Formula & Theory & Remark & Electron barrier height [eV] & Hole barrier height [eV] & lab value \\
\hline
ZrRu on ZnSe(001) & r2SCAN with HSE06 band edges & this method failed its lab check & 0.66 & 1.63 & - \\
Yb3Si5 deposited on GaAs(100) & r2SCAN with HSE06 band edges & this method failed a lab check: a barrier's change between two contacts on one III–V crystal; this method failed a lab check: a barrier's change between two nitrides or other such compounds on Si or Ge & 0.21 & 1.02 & - \\
Pnma IrGe(001) on Fm-3m CaO(100) & r2SCAN+rVV10 with HSE06 band edges & this method failed a lab check: a barrier's change between two metals on one substrate & 2.23 & 3.09 & - \\
Y3Si5 deposited on Ge(111) & r2SCAN with HSE06 band edges & - & 0.108 & 0.545 & - \\
ZrRh3 deposited on ZnO(0001) & r2SCAN with HSE06 band edges & this method failed its lab check & -0.86 & 3.35 & - \\
Co on 3C-SiC(110) & r2SCAN with HSE06 band edges & this method failed its lab check & 0.63 & 1.59 & Co on SiC (3C): Schottky barrier for electrons 0.73 eV (film, (100) face, grown on Si, C-V) \\
cubic LiCl(100) contacted by cubic YZn(100) & r2SCAN+rVV10 with HSE06 band edges & this method failed a lab check: a barrier's change between two metals on one substrate & 2.23 & 5.66 & - \\
cubic ZrO2(111) contacted by hexagonal Ti2InN(0001) & r2SCAN+rVV10 with HSE06 band edges & this method failed a lab check: a barrier's change between two metals on one substrate & 0.71 & 4.28 & - \\